DFT results

Rb2Sr(CO3)2 (R-3m, rhombohedral); HSE06 hybrid DFT; calculated band gap: 5.95 eV
CaCoNi2Ga4 (R-3m, rhombohedral); HSE12s; calculated band gap: 0.00 eV
Fr2YbBr4 (I4/mmm, tetragonal); HSE06 hybrid DFT; calculated band gap: 2.57 eV
Au5NiSb (P4/mmm, tetragonal); DFT (PBEsol); calculated band gap: 0.00 eV